Computed values

## 3C-SiC (F-43m), +1% uniaxial strain along [001]
Tersoff (force field) results
wavenumber of the lowest-lying optical phonon at the Brillouin zone centre (negative if imaginary): 968.1 cm^-1

## ordered In$_{0.5}$Sc$_{0.5}$N (R3m)
GGA-PBEsol results
wavenumber of the lowest-lying optical phonon at the Brillouin zone centre (negative if imaginary): 106.3 cm^-1
average high-frequency dielectric constant: 7.104
mean κ$_{lat}$ (T = 300 K): 60.76 W/m·K
lattice thermal conductivity κ$_{⊥}$ (normal to c) at room temperature: 72.32 W/m·K
phonon thermal conductivity along the c-axis at room temperature: 37.65 W/m·K
Tr(κ$_{L}$)/3 at room temperature with zero isotopic mass variance: 61.06 W/m·K

## Ti$_{3}$AlN$_{4}$ (C2/m)
MACE-MPA-0 (machine-learned potential) results
wavenumber of the lowest-lying optical phonon at the Brillouin zone centre (negative if imaginary): 156.5 cm^-1

## TaMoGe2Si2 (Cm)
PET-OMAD-S (machine-learned potential) results
wavenumber of the lowest-lying optical phonon at the Brillouin zone centre (negative if imaginary): 146.1 cm^-1

## B2 ScAg, under uniaxial strain of +3% in the [001] direction, other dimensions fixed
PET-OMAD-S (machine-learned potential) results
wavenumber of the lowest-lying optical phonon at the Brillouin zone centre (negative if imaginary): 159.6 cm^-1

## NiFeOS (R3m)
PET-OMat-S (machine-learned potential) results
remark: doubtful: it relaxed to a cell whose proportions differ from the given one's by over 8%
wavenumber of the lowest-lying optical phonon at the Brillouin zone centre (negative if imaginary): -25.98 cm^-1

## Mg$_{5}$ZnO$_{6}$ (R3)
SevenNet-l3i5 (machine-learned potential) results
wavenumber of the lowest-lying optical phonon at the Brillouin zone centre (negative if imaginary): 142.8 cm^-1

## hexagonal ZnS, -0.5% axial strain in the [0001] direction
GGA-PBEsol results
wavenumber of the lowest-lying optical phonon at the Brillouin zone centre (negative if imaginary): 67.76 cm^-1

## Pt2CuAl (I-4m2)
SevenNet-l3i5 (machine-learned potential) results
wavenumber of the lowest-lying optical phonon at the Brillouin zone centre (negative if imaginary): 76.04 cm^-1

## TiMoC (P3m1)
r²SCAN results
wavenumber of the lowest-lying optical phonon at the Brillouin zone centre (negative if imaginary): 173.6 cm^-1

## Hf3MoN4 (P-6m2)
PET-OMAD-S (machine-learned potential) results
wavenumber of the lowest-lying optical phonon at the Brillouin zone centre (negative if imaginary): 84.77 cm^-1

## Al$_{2}$BP$_{3}$ (I$\bar{4}$m2)
GGA-PBEsol results
wavenumber of the lowest-lying optical phonon at the Brillouin zone centre (negative if imaginary): 118.2 cm^-1
mean κ$_{lat}$ (T = 300 K): 44.15 W/m·K
lattice thermal conductivity κ$_{⊥}$ (normal to c) at room temperature: 48.85 W/m·K
Tr(κ$_{L}$)/3 at room temperature with zero isotopic mass variance: 44.46 W/m·K